Computed values

formula & space group & system & theory & result & experiment \\
\hline
NiCrF6 & R-3, No. 148 & - & r²SCAN+U & ρ 4.04 g/cm^3 & - \\
ZrMnIr2 & Fm-3m, No. 225 & - & r²SCAN & ρ 13.67 g/cm^3; formation energy ΔE_cp relative to the most competing phases -15 meV per atom; energy of cohesion 6.53 eV atom⁻¹; DOS at E_F 0.20 per eV per atom & - \\
SnO2 & - & slab cut parallel to the (001) plane, ca. 8 Å thick, outermost tin exchanged for germanium & HSE & calculated minimum direct band gap 2.136 eV & - \\
Sc2TiIrPt2 & P4mm, No. 99 & - & GGA-PBEsol & ρ 12.20 g/cm^3; DOS at E_F 0.67 per eV per atom & - \\
B1 CaSe & - & - & DFT-LDA & volume 24.6 Å³/atom & - \\
PbAs2O6 & P-31m & - & GGA-PBEsol & electron effective mass 0.35 m_e & - \\
SrBi2Al2O7 & C2/m & - & r²SCAN & low-frequency dielectric constant 31.7 & - \\
w-BN & P63mc & at 2.5 GPa & GGA-PBEsol & unit-cell edge length a 2.537 Å; unit-cell parameter c 4.196 Å; ρ 3.524 g/cm^3; nearest-neighbor distance averaged over all atoms 1.557 Å; minimum first-shell coordination distance d_min of B 1.557 Å; maximum first-shell bond length around boron 1.571 Å & BN (wurtzite, P63mc) at ambient pressure: a = 2.55 Å (300 K), density = 3.49 g/cm³ (calculated from X-ray data) \\